First-principles data

r2SCAN meta-GGA gives FeNiP4 (space group P2/m) (remark: other calculations of this phase find no net moment) a magnetic moment of 0.61 μB per formula unit. r2SCAN meta-GGA predicts that cubic perovskite CsCaF3 (space group Pm-3m) has a magnetic moment of 0.00 μB per formula unit. HSE06 hybrid DFT predicts that Cs3Cu3Sb2 (space group R-3m) has a total spin moment of 0.00 μB per formula unit. r2SCAN meta-GGA predicts that Hf2Ti19Al39 (space group Pmmm) has a net magnetic moment of 1.15 μB per formula unit. r2SCAN meta-GGA gives Aurivillius-phase Bi2W2O9 (space group Pbcn) a net moment per formula unit of 0.00 μB. DFT (PBE) gives Zr5GeSb3 (space group P63/mcm) a net magnetic moment of 0.00 μB/formula unit. r²SCAN+rVV10 predicts that Hg4B6O11 (space group C2) has a total magnetic moment per formula unit of 0.00 μB. r²SCAN+rVV10 gives PtIr6Sb6Te4S6 (space group P1) a magnetic moment per formula unit of 0.00 μB. r2SCAN meta-GGA predicts that YScS (space group P4/nmm) has a net moment per formula unit of 0.00 μB. r2SCAN meta-GGA predicts that SrRuO5 (space group Cc) (remark: the magnetic order is undecided) has a total magnetic moment of 0.00 μB per formula unit. r2SCAN meta-GGA predicts that Pt3SeS2 (space group C2/c) has a total magnetic moment of 0.00 μB per formula unit. PBE+D3 predicts that SbCl5 (space group C2/m) has a magnetic moment of 0.00 μB per formula unit. r²SCAN+rVV10 gives Rh4Si3As (space group Pm) a magnetic moment of 0.00 μB/formula unit. r2SCAN meta-GGA predicts that KEuPd5Ag5 (space group Cmm2) (remark: another spin order may be lower) has a magnetic moment per formula unit of 6.81 μB. HSE06 hybrid DFT gives La2CoNiO5 (space group P-1) (remark: another spin order may be lower) a net moment per formula unit of 3.00 μB. r2SCAN meta-GGA gives KBaLaScInN4 (space group P4/nmm) (remark: the magnetic order is undecided) a magnetic moment of 0.35 μB/formula unit. HSEsol gives Li2ZnSiSe4 (space group I-4) a net moment of 0.00 μB/formula unit. r2SCAN meta-GGA gives ReRuOsIr (space group Amm2) a total magnetic moment of 0.00 μB per formula unit. r²SCAN+rVV10 gives TlAsO3 (space group R-3) a magnetic moment of 0.00 μB per formula unit. r2SCAN meta-GGA predicts that TcRu2RhB6 (space group P-6m2) has a total spin moment of 0.00 μB/formula unit. DFT-LDA predicts that LaCo12B6 (space group R-3m) has a total spin moment of 5.44 μB per formula unit. r²SCAN+rVV10 gives Zr3CTe (space group Cmcm) a net moment per formula unit of 0.00 μB. DFT (PBE) gives CsSbF6 (space group P63mc) a total spin moment of 0.00 μB per formula unit. r²SCAN+rVV10 predicts that RaBa2Cl6 (space group P-3m1) has a magnetic moment per formula unit of 0.00 μB. r²SCAN+U gives KV2F7 (space group I4/mmm) a magnetic moment per formula unit of 0.00 μB. r2SCAN meta-GGA gives Mn3Se4 (space group P-1) (remark: the magnetic order is undecided) a total magnetic moment per formula unit of 0.00 μB. r²SCAN+U predicts that Mn3O4 (space group I41/amd) has a magnetic moment of 0.00 μB per formula unit. PBEsol+SOC gives inverse Heusler Fe2CoGa a magnetic moment of 5.23 μB/formula unit. r2SCAN meta-GGA gives Ca2HoMoO6 (space group P21/c) (remark: 4f moments left out; the magnetic order is undecided) a magnetic moment of 1.0 μB per formula unit. r2SCAN meta-GGA predicts that Ta3Ir12Ge2 (space group Amm2) has a net magnetic moment of 0.00 μB/formula unit. HSEsol predicts that K16Bi7AlCl40 (space group Cm) has a net magnetic moment of 0.00 μB/formula unit. PBEsol+SOC gives AgCuAsO4 (space group I-4) (remark: other calculations of this phase find no net moment) a net magnetic moment of 0.97 μB/formula unit.